Computed values

Compound  Symmetry  Theory  Result
Cd4AsSe2I  C2  MACE-MPA-0+D3(BJ) (machine-learned potential)  unit cell volume (Z = 2) 498.1 Å³
Fe2SbBr8  C2/m  r2SCAN+U+rVV10  cell volume 690.8 Å³; number of formula units Z 2